DFT results

ZrGeSe3S (Cmc21); r2SCAN+rVV10; hole effective mass along c 0.31 m₀; hole effective mass along the b axis 0.95 m₀; hole effective mass along the a axis 1.1 m₀
K$_{3}$CrO$_{4}$ (Fmm2); r2SCAN+U; hole effective mass along the b axis 9.2 m₀; hole effective mass along the a axis 13 m₀; hole effective mass along c 20 m₀
Li3SmTb2S6 (C2/m); r2SCAN meta-GGA; hole effective mass m$_{h}$* normal to the (001) plane 0.45 m₀; hole effective mass along the b axis 2.3 m₀; hole effective mass along the a axis 2.3 m₀
TlAgScBr$_{6}$ (C2); r2SCAN+rVV10; effective hole mass 8° away from the [101] direction 1.2 m₀; effective hole mass 4° away from the [10−1] direction 3.4 m₀; hole effective mass along the b axis 4.1 m₀
LaMoO4F (P21/c); r2SCAN meta-GGA; hole mass 21° off the bc-plane normal 3.6 m₀; hole effective mass along the b axis 4.5 m₀; effective hole mass 8° away from the [10−1] direction 39 m₀
Na$_{2}$MnF$_{4}$ (Pbam); r2SCAN+U; hole effective mass along c 12 m₀
Na$_{2}$PuGeS$_{4}$ (P2/m); r2SCAN meta-GGA; valence-band hole effective mass at an angle of 3° to a 0.58 m₀; hole effective mass along the b axis 1.5 m₀; hole eff. mass (3° from ab-plane normal) 5.6 m₀
CaTiS3 (P1); r2SCAN meta-GGA; valence-band hole effective mass at an angle of 10° to a 1.4 m₀; effective hole mass 18° away from the [011] direction 1.9 m₀; effective hole mass 12° away from the [01−1] direction 3.0 m₀
C$_{12}$H$_{32}$S$_{2}$Si$_{4}$ (P-1); r2SCAN+rVV10; hole effective mass along the b axis 1.6 m₀
C$_{8}$H$_{7}$CuF$_{3}$N$_{4}$O$_{4}$S (Cc); r2SCAN+rVV10; hole effective mass along the b axis 23 m₀; hole mass 9° off the bc-plane normal 30 m₀; hole mass 9° off the c-axis 38 m₀
HoMnTeO$_{6}$ (C2/c); r2SCAN+U; valence-band hole effective mass at an angle of 4° to a 5.9 m₀
Ra$_{2}$OCl$_{2}$ (Ibam); r2SCAN+rVV10; hole effective mass along the a axis 2.4 m₀; hole effective mass along c 14 m₀
Cs$_{5}$SbS$_{4}$Br$_{2}$ (Amm2); r2SCAN+rVV10; hole effective mass along the a axis 2.0 m₀; hole effective mass along the b axis 15 m₀; hole effective mass along c 25 m₀
Sr(IO$_{3}$)$_{2}$ (P-1); r2SCAN meta-GGA; effective hole mass 3° away from the [1−10] direction 3.0 m₀; effective hole mass 6° away from the [110] direction 29 m₀
Rb$_{2}$SrSnO$_{4}$ (I-4); r2SCAN meta-GGA; m$_{h}$ (∥ ab) 5.9 m₀; hole effective mass along c 31 m₀
β-NaCaAlF$_{6}$; r2SCAN meta-GGA; hole effective mass along c 25 m₀